{"compound": "S", "space_group": "R-3", "system": "(10-11) surface", "method": "r2SCAN+rVV10", "valence band maximum below the vacuum level [eV]": 5.91}
{"compound": "Ta₂VRh", "space_group": "No. 123", "method": "r²SCAN", "crystallographic density D_x [g/cm3]": 13.7}
{"compound": "Pb₂SnSTe₂", "space_group": "No. 156", "method": "r²SCAN", "lowest ω_opt(Γ) (< 0 if imaginary) [cm⁻¹]": 14.83}
{"compound": "NbCu₂Al", "space_group": "No. 123", "method": "r2SCAN+SOC", "average DOS within approximately ±0.2 eV of the Fermi level [states/eV per atom]": 0.585}
{"compound": "LaCe₃O₄Se₃", "space_group": "No. 38", "method": "HSE", "calculated direct gap E_g^dir [eV]": 1.98}
{"compound": "ordered Mg₂PtGa₀.₅Al₀.₅", "space_group": "No. 187", "method": "r²SCAN", "avg. Bader vol. (Mg) [Å3]": 6.5, "avg. Bader vol. (Pt) [Å3]": 42.7, "avg. Bader vol. (Ga) [Å3]": 19.3, "avg. Bader vol. (Al) [Å3]": 10.9}
{"compound": "IrTa(PO₄)₃", "space_group": "No. 1", "method": "r²SCAN", "net magnetization [μB/atom]": 0.06}
{"compound": "DyNiBi", "space_group": "No. 216", "system": "n-type carriers", "method": "HSE", "S at carrier concentration 1e+18 cm⁻³ and T = 300 K [μV K⁻¹]": -557, "S at carrier concentration 1e+19 cm⁻³ and T = 300 K [μV K⁻¹]": -375, "S at carrier concentration 1e+20 cm⁻³ and T = 300 K [μV K⁻¹]": -182, "S at carrier concentration 1e+21 cm⁻³ and T = 300 K [μV K⁻¹]": -44}
{"compound": "La₄GeAsS₂", "space_group": "No. 10", "system": "neutral missing sulfur atom (v_S) (site 2 of 2), 32-atom supercell, elemental reference states", "method": "r²SCAN", "formation energy [eV]": 5.26}
{"compound": "BaLaON", "space_group": "No. 26", "method": "r²SCAN", "EFG V_zz (N) [×10²¹ V/m²]": -1.08, "EFG asymmetry (N)": 0.15, "N quadrupolar coupling constant C_Q (absolute value) [MHz]": 0.535, "highest zero-field quadrupole resonance frequency of the N nuclei [MHz]": 0.421}
{"compound": "ML MoTe₂–Si₀.₇Al₀.₃O₁.₈₅ interface", "method": "r²SCAN", "remark": "a learned potential made the glass; this method failed its lab check", "volumetric mass density of the gate dielectric [g/cm3]": 2.286, "high-frequency dielectric constant of the insulator": 2.199}
{"compound": "Si₀.₄₂B₀.₃₁Y₀.₂₇O₀.₇₁₇N₀.₆₆₂ glass", "method": "r2SCAN+rVV10", "remark": "a learned potential made the glass", "dens. [g/cm3]": 3.447, "elastic modulus [GPa]": 115.515, "mean number of nearest neighbours around a cation": 4.328, "average bond length d_avg [Å]": 1.904, "formation energy relative to the pure elements [eV/atom]": -2.176}